Simulation summary

At the r2SCAN+rVV10 level, the Ima2 Ba$_{2}$In$_{2}$O$_{5}$(100)/F-43m GaSb(100) interface shows a minimum interfacial distance of 1.81 Å.
According to r2SCAN+rVV10, the Pa-3 CuS$_{2}$(100)/Pm-3m BaZrO$_{3}$(100) interface has a minimum interfacial distance of 2.83 Å and a dipole potential step across the interface of 0.08 eV.
According to r2SCAN+rVV10, R-3m HgIn(11-20) on F-43m BP(100) has a minimum interfacial distance of 2.32 Å and a dipole potential step across the interface of -1.35 eV.
At the r2SCAN+rVV10 level, the P6$_{3}$/mmc Ti$_{2}$AlC(0001)/I-42m NiSi$_{3}$P$_{4}$(102) interface shows a minimum interfacial distance of 2.48 Å and a dipole potential step across the interface of -0.19 eV.
According to r2SCAN+rVV10, the Pm-3m PdCu$_{3}$(110)/Cm ScAl$_{3}$N$_{4}$(010) [wurtzite (11-20)] interface has a minimum interfacial distance of 1.88 Å and a dipole potential step across the interface of 0.780 eV.
According to r2SCAN+rVV10, P-3m1 CaCd2Sb2(0001) on Fd-3m Si(111) has a minimum interfacial distance of 2.58 Å.
According to r2SCAN+rVV10, the Pnma NiGe(001)/P6$_{3}$/mmc BN(0001) interface has a minimum interfacial distance of 3.17 Å and a dipole potential step across the interface of 0.658 eV.
At the r2SCAN+rVV10 level, the P6$_{3}$/mmc Ti$_{2}$GaC(0001)/P6$_{3}$mc MgTe(11-20) interface shows a minimum interfacial distance of 2.75 Å and a dipole potential step across the interface of 0.806 eV.
At the r2SCAN+rVV10 level, the R-3m Ti$_{5}$Al$_{2}$C$_{3}$(0001)/P-4m2 Ga$_{2}$AsP(100) [zincblende (110)] interface shows a minimum interfacial distance of 2.40 Å and a dipole potential step across the interface of 0.36 eV.
According to r2SCAN+rVV10, the Pnnm CuSe$_{2}$(101)/P-4m2 CdZnTe$_{2}$(001) [zincblende (100)] interface has a minimum interfacial distance of 2.55 Å and a dipole potential step across the interface of 0.102 eV.
At the r2SCAN+rVV10 level, the I4mm Pb$_{2}$ZrTiO$_{6}$(110) [perovskite (100)]/Fd-3m MgAl$_{2}$O$_{4}$(100) interface shows a minimum interfacial distance of 1.78 Å.
According to r2SCAN+rVV10, the I-42d CdSnP$_{2}$(110)/P4$_{1}$2$_{1}$2 SiO$_{2}$(100) interface has a minimum interfacial distance of 1.64 Å.
At the r2SCAN+rVV10 level, Fddd RuAl2(111) on I-42d SiO2(101) shows a minimum interfacial distance of 1.88 Å.
According to r2SCAN+rVV10, the P6$_{3}$/mcm Sc$_{5}$Si$_{3}$(10-11)/Pbca ZnSb(001) interface has a minimum interfacial distance of 2.44 Å and a dipole potential step across the interface of -1.17 eV.
According to r2SCAN+rVV10, the P-3m1 ZrTe$_{2}$(0001)/I-42m Ag$_{2}$BaGeS$_{4}$(100) interface has a minimum interfacial distance of 3.45 Å and a dipole potential step across the interface of -0.05 eV.
According to r2SCAN+rVV10, the I4/mcm Mo$_{2}$B(101)/C2/c Ta$_{2}$O$_{5}$(100) interface has a minimum interfacial distance of 2.04 Å and a dipole potential step across the interface of -0.91 eV.
According to r2SCAN+rVV10, Fm-3m SrO(100) on Fd-3m C(110), fit 2 has a minimum interfacial distance of 3.02 Å.
According to r2SCAN+rVV10, Cmcm ZrGe2(010) on Pnnm InS(010) has a minimum interfacial distance of 2.47 Å and a dipole potential step across the interface of -2.49 eV.
At the r2SCAN+rVV10 level, P63/mmc Nd(0001) on P-3m1 SrMg2Bi2(0001) shows a minimum interfacial distance of 3.12 Å and a dipole potential step across the interface of 0.192 eV.
At the r2SCAN+rVV10 level, the Fm-3m Cu(111)/Pm-3m LaAlO$_{3}$(110) interface, lattice match 2 shows a minimum interfacial distance of 2.06 Å and a dipole potential step across the interface of 1.23 eV.
At the r2SCAN+rVV10 level, the P-42$_{1}$c Pd$_{4}$S(001)/Pbca HfO$_{2}$(010) interface shows a minimum interfacial distance of 2.05 Å and a dipole potential step across the interface of -0.06 eV.
According to r2SCAN+rVV10, the Fm-3m Ag(100)/P2$_{1}$/c As$_{2}$S$_{3}$(010) interface has a minimum interfacial distance of 2.54 Å and a dipole potential step across the interface of -0.328 eV.
According to r2SCAN+rVV10, the P4$_{1}$2$_{1}$2 SiO$_{2}$(101)/R-3 ZnPtF$_{6}$(01-12) interface has a minimum interfacial distance of 1.57 Å.
At the r2SCAN+rVV10 level, Fd-3m HfW2(100) on Cmc21 SrBi2Ta2O9(100) shows a minimum interfacial distance of 1.99 Å and a dipole potential step across the interface of -1.84 eV.